Calculated properties

Crystal & Space group & Method & Result & observed \\
\hline
Cs3B3O4(OH)4·2H2O & Cmc2_1 & r2SCAN shifted to the HSE06 gap & refractive index extrapolated to infinite wavelength 1.58; high-frequency dielectric constant 2.49; refractive index at a wavelength of 589 nm 1.59; birefringence in the long-wavelength limit 0.027; optical birefringence at 589 nm 0.028; Abbe value 74 & - \\
Al3Ru & P4_2/mnm & r2SCAN shifted to the HSE06 gap & refractive index extrapolated to infinite wavelength 4.01; high-frequency dielectric constant 16.1; refractive index at a wavelength of 589 nm 4.33; birefringence in the long-wavelength limit 0.034; optical birefringence at 589 nm 0.001; photon energy at which the direct absorption coefficient reaches 1 μm⁻¹ 1.35 eV & - \\
C6H4O2NBr & P-1 & r2SCAN+rVV10 shifted to the HSE06 gap & refractive index extrapolated to infinite wavelength 1.90; high-frequency dielectric constant 3.60; refractive index at a wavelength of 589 nm 1.99; birefringence in the long-wavelength limit 0.643; optical birefringence at 589 nm 0.794; Abbe value 11 & - \\
Cm(OH)2F & P2_1/m & r2SCAN shifted to the HSE06 gap & refractive index extrapolated to infinite wavelength 1.74; high-frequency dielectric constant 3.02; refractive index at a wavelength of 589 nm 1.76; birefringence in the long-wavelength limit 0.010; optical birefringence at 589 nm 0.012; Abbe value 63 & - \\
MgNa4Se6Si2 & C2 & r2SCAN shifted to the HSE06 gap & refractive index extrapolated to infinite wavelength 2.23; high-frequency dielectric constant 4.96; refractive index at a wavelength of 589 nm 2.34; birefringence in the long-wavelength limit 0.128; optical birefringence at 589 nm 0.147; Abbe value 15 & - \\
C6H4Cl2N2NiS & Pmma & r2SCAN+rVV10 shifted to the HSE06 gap & refractive index extrapolated to infinite wavelength 2.01; high-frequency dielectric constant 4.05; refractive index at a wavelength of 589 nm 2.12; birefringence in the long-wavelength limit 0.487; optical birefringence at 589 nm 0.599; photon energy at which the direct absorption coefficient reaches 1 μm⁻¹ 3.03 eV & - \\
HNdO11S3 & P2_1/c & r2SCAN shifted to the HSE06 gap & refractive index extrapolated to infinite wavelength 1.59; high-frequency dielectric constant 2.53; refractive index at a wavelength of 589 nm 1.60; birefringence in the long-wavelength limit 0.012; optical birefringence at 589 nm 0.012; Abbe value 72 & - \\
Rb2NaMgCl5 & Cmc21 & r2SCAN+rVV10 shifted to the HSE06 gap & refractive index extrapolated to infinite wavelength 1.61; high-frequency dielectric constant 2.58; refractive index at a wavelength of 589 nm 1.63; birefringence in the long-wavelength limit 0.011; optical birefringence at 589 nm 0.011; Abbe value 50 & - \\
lutetium oxide (Lu2O3) & R-3c & r2SCAN shifted to the HSE06 gap & refractive index extrapolated to infinite wavelength 1.95; high-frequency dielectric constant 3.79; refractive index at a wavelength of 589 nm 1.97; birefringence in the long-wavelength limit 0.044; optical birefringence at 589 nm 0.047; Abbe value 49 & Lu2O3 (C, Ia-3): refractive index 1.927 (at 589 nm); Lu2O3 (Ia-3): electronic permittivity 4 \\
HoAgZrS4 & Imma & r2SCAN shifted to the HSE06 gap & refractive index extrapolated to infinite wavelength 2.68; high-frequency dielectric constant 7.16; refractive index at a wavelength of 589 nm 2.99; birefringence in the long-wavelength limit 0.058; optical birefringence at 589 nm 0.047; photon energy at which the direct absorption coefficient reaches 1 μm⁻¹ 1.69 eV & - \\
Bi2PaRb & R-3m & r2SCAN shifted to the HSE06 gap + SOC & refractive index extrapolated to infinite wavelength 3.38; high-frequency dielectric constant 11.4; refractive index at a wavelength of 589 nm 3.43; birefringence in the long-wavelength limit 0.929; optical birefringence at 589 nm 0.429; photon energy at which the direct absorption coefficient reaches 1 μm⁻¹ 1.25 eV & - \\
GaSe8Ti2V2 & Imm2 & r2SCAN shifted to the HSE06 gap & refractive index extrapolated to infinite wavelength 3.29; high-frequency dielectric constant 10.8; refractive index at a wavelength of 589 nm 3.59; birefringence in the long-wavelength limit 0.119; optical birefringence at 589 nm 0.762; photon energy at which the direct absorption coefficient reaches 1 μm⁻¹ 1.04 eV & - \\
Ca2TeO5 & C2/c & r2SCAN shifted to the HSE06 gap & refractive index extrapolated to infinite wavelength 1.83; high-frequency dielectric constant 3.33; refractive index at a wavelength of 589 nm 1.85; birefringence in the long-wavelength limit 0.032; optical birefringence at 589 nm 0.034; Abbe value 43 & - \\
Cu3MgMn4O12 & Im-3 & r2SCAN+U shifted to the HSE06 gap & refractive index extrapolated to infinite wavelength 2.77; high-frequency dielectric constant 7.67; refractive index at a wavelength of 589 nm 3.19; photon energy at which the direct absorption coefficient reaches 1 μm⁻¹ 2.18 eV; calculated excess of the optical onset over the energy gap 0.82 eV; photon energy at which the direct absorption coefficient reaches 10 μm⁻¹ 2.75 eV & - \\
O4Sn3Sr & P-62c & r2SCAN shifted to the HSE06 gap & refractive index extrapolated to infinite wavelength 2.37; high-frequency dielectric constant 5.61; refractive index at a wavelength of 589 nm 2.59; birefringence in the long-wavelength limit 0.082; optical birefringence at 589 nm 0.118; photon energy at which the direct absorption coefficient reaches 1 μm⁻¹ 2.46 eV & - \\
F12Sb2Xe & P2_1 & r2SCAN+rVV10 shifted to the HSE06 gap & refractive index extrapolated to infinite wavelength 1.50; high-frequency dielectric constant 2.24; refractive index at a wavelength of 589 nm 1.51; birefringence in the long-wavelength limit 0.078; optical birefringence at 589 nm 0.085; Abbe value 49 & - \\